Computed values

| Formula | Symmetry | Case | Method | Result |
|---|---|---|---|---|
| Ag2Pb2NpO6 | C2/m | - | DFT-r2SCAN | energy separation to the next valence band of the same spin 0.22 eV; absolute VBM↑–VBM↓ separation 0.27 eV |
| tetragonal In2PdPt9 | P4/mmm, No. 123 | - | DFT-r2SCAN | real dielectric function ε1(633 nm) -13; imaginary dielectric function ε2(633 nm) 25 |
| orthorhombic Co3IrZr4 | Pmmm, No. 47 | - | DFT-r2SCAN | net magnetization 0.5 Bohr magnetons per atom |
| monoclinic Cu3PdZn2 | C2/m, No. 12 | - | DFT-r2SCAN | V/N 13 Å³ per atom |
| cubic CoGa3Y | Pm-3m, No. 221 | - | DFT-r2SCAN | volume-normalised absorption cross-section of a small spherical particle in water over 400–700 nm 10 μm²/μm³; volume-normalised absorption cross-section of a small spherical particle in water over 700–1350 nm 4.4 μm²/μm³ |
| rhombohedral AlPt6Zn8 | R-3, No. 148 | - | DFT-r2SCAN | imaginary part of the interband dielectric function at 3 eV 8.8; imaginary part of the interband dielectric function at 5 eV 5.2 |
| monoclinic C16H12N8PdPtS4 | C2/m, No. 12 | - | r²SCAN+rVV10 shifted to the HSE06 gap | refractive index at 589 nm for light polarized along b 1.90; index of refraction at 28° to the a-axis for a wavelength of 589 nm 2.33; principal refractive index at 589 nm (axis inclined 25° to c) 2.51 |
| rhombohedral F6PdRh | R-3, No. 148 | - | DFT-r2SCAN | m*_DOS (electrons) 14 mₑ; effective density of states in the conduction band at 300 K 1.4e+21 per cm³; energy difference from the first conduction band to the next with the same spin 0.52 eV; mh* 4.0 mₑ; mh* (DOS) 4.5 mₑ; valence-band effective DOS at 300 K 2.4e+20 per cm³ |
| triclinic C8H8O5 | P-1, No. 2 | - | r²SCAN+rVV10 | E_hull 225 meV per atom; cohesive energy per atom 4.99 eV per atom; volumetric mass density 1.59 g/cm³ |
| monoclinic CuF6GaRb | C2, No. 5 | - | r²SCAN+U | magnitude of e²qQ/h at the Cu site 144 MHz; highest ν_NQR(Cu) 71.9 MHz; electric field gradient (EFG) Vzz at gallium nuclei 2.78 ×10²¹ V/m²; η of the EFG at Ga 0.71; magnitude of e²qQ/h at the Ga site 11.5 MHz; highest ν_NQR(Ga) 6.20 MHz |
| orthorhombic ordered FeGa1.5Al2.5 | Pbcm, No. 57 | - | DFT-r2SCAN | net magnetization 0.0 Bohr magnetons per atom |
| orthorhombic AuFrS | Cmcm, No. 63 | - | MS1 | V/N 40 Å³ per atom |
| Ti2MoNi | Fm-3m | - | DFT-r2SCAN | number of electrons in occupied 3d states per Ti atom 2.8; band center ε_3d − EF of occupied Ti states -1.94 eV; number of electrons in occupied 4d states per Mo atom 5.7; band center ε_4d − EF of occupied Mo states -1.83 eV; number of electrons in occupied 3d states per Ni atom 8.8; band center ε_3d − EF of occupied Ni states -2.45 eV |
| tetragonal Al2CoFeHf2Ir2 | P-4m2, No. 115 | - | DFT-r2SCAN | ρ × λ (worst axis) 42.3 ×10⁻¹⁶ Ω m² |
| tetragonal CdCu2Se4Si | I-42m, No. 121 | - | DFT-PBEsol | Debye temperature ΘD from the average sound velocity 257.1 K |
| GeAs | R3m | - | r²SCAN+rVV10 | formation energy per atom 0.0 eV per atom |
| orthorhombic Au5Nb | Cmmm, No. 65 | +1% biaxial strain in the (001) plane | DFT-HSE06 | density of states within about 0.2 eV of the Fermi energy 0.568 states/eV per atom; strain energy per atom 0.772 meV per atom; average in-plane stress (σxx + σyy)/2 (tensile > 0) 0.751 GPa |
| P4/nmm LaOF(100) on P21/c Ba3As14(010) | - | - | r²SCAN+rVV10 with HSE06 band edges | valence-band offset (LaOF minus Ba3As14) -2.14 eV; conduction-band offset (LaOF minus Ba3As14) 2.50 eV |
| cubic NNb3Zn3 | Fd-3m, No. 227 | (110) slab | r²SCAN+rVV10 | γ_surf 2.6 J/m² |
| hexagonal N3RuSr3 | P6_3/m, No. 176 | - | DFT-r2SCAN | shear modulus 37.5 GPa; Young's modulus 94.4 GPa; Poisson's ratio 0.26; volumetric mass density 4.88 g/cm³; bulk modulus (K) 64.5 GPa; universal anisotropy index A^U 0.04 |
| orthorhombic AgBaO9P3 | P2_12_12_1, No. 19 | H interstitial (H_i), in the growth that favours it most | r²SCAN with HSE06 band edges | formation energy (charge +1, Fermi level at VBM) -0.88 eV; formation energy (charge -1, Fermi level at VBM) 5.31 eV |
| NaLuRuH6 | F-43m | - | DFT-r2SCAN | calculated band gap 3.0 eV |
| La3Ni2Sn4 | C2/m | - | DFT-r2SCAN | formation energy per atom -0.7 eV per atom |
| trigonal Ga2Mn2Si | P-3m1, No. 164 | - | DFT-r2SCAN | intensity reflection coefficient at 450 nm 49 %; intensity reflection coefficient at 550 nm 48 %; intensity reflection coefficient at 633 nm 51 %; intensity reflection coefficient at 650 nm 51 % |
| tetragonal InNb2SnV4 | P4/mmm, No. 123 | - | DFT-r2SCAN | K0 139 GPa |
| CuHg2AlTe4 | Pmn21 | - | AMSET without the carriers' screening of phonons (r²SCAN's bands fitted to HSE06's, with spin-orbit coupling) | μn at 300 K from AMSET 750 cm² V⁻¹ s⁻¹; AMSET power factor at 300 K and optimal electron doping 3.6 μW/(cm K²); Seebeck coefficient calculated with AMSET at 300 K and an electron concentration of 10¹⁹ cm⁻³ -65 μV K⁻¹; maximum figure of merit zT under electron doping at 300 K using an assumed lattice thermal conductivity 0.10; AMSET electron mobility along the second-best axis at 300 K 686 cm² V⁻¹ s⁻¹; polar optical phonon scattering rate of electrons in the pure crystal at 300 K 26.3 per ps |
| trigonal CCrTa | P3m1, No. 156 | - | DFT-HSE06 | Debye temperature ΘD from the average sound velocity 528.8 K |
| TiPt2Au | Pmmn | - | DFT-r2SCAN | elastic stiffness C11 349 GPa; elastic stiffness C12 134 GPa; elastic stiffness C13 173 GPa; elastic stiffness C22 391 GPa; elastic stiffness C23 154 GPa; elastic stiffness C33 352 GPa |
| alpha-zinc pyrovanadate | - | Si incorporated on the vanadium sublattice (Si_V) | r²SCAN with HSE06 band edges | free-to-bound emission linewidth at 300 K (electron capture in charge state 0) 0.57 eV |
| Cs3La3US8 | R-3m | - | r²SCAN+rVV10 shifted to the HSE06 gap | ordinary refractive index at 589 nm 2.14; c-axis refractive index at 589 nm 1.98 |
| rhombohedral HgO24P6Zr4 | R-3, No. 148 | - | DFT-r2SCAN | E_hull 0.0 meV per atom; cohesive energy per atom 6.01 eV per atom; volumetric mass density 3.67 g/cm³; spin-orbit-corrected formation energy per atom -2.812 eV per atom |
| orthorhombic Be2O7Rb2Si2 | Pnn2, No. 34 | free carriers (electrons) | r²SCAN with spin–orbit coupling | thermopower at 900 K for a doping level of 1e+18 cm⁻³ -547 μV K⁻¹; thermopower at 900 K for a doping level of 1e+19 cm⁻³ -350 μV K⁻¹; thermopower at 900 K for a doping level of 1e+20 cm⁻³ -167 μV K⁻¹ |